Calculated properties

When rhombohedral InBi3Te6 (R3m, No. 160) is calculated with PET-OMAD-S+D3(BJ) (machine-learned potential), the volume of the unit cell (hexagonal axes, Z = 3) is 919.2 Å³. When monoclinic LiSeS7 (Cm, No. 8) is calculated with rVV10, the unit cell volume is 394.3 Å³ and the number of formula units Z is 2. We ran r2SCAN meta-GGA on tetragonal Pd9Co (P4/mmm, No. 123) and found that its conventional cell volume (Z = 1) is 146.0 Å³. We ran r2SCAN+U on monoclinic Co3SrO6 (Cm, No. 8) and found that its volume of the conventional unit cell (20 atoms) is 240.0 Å³.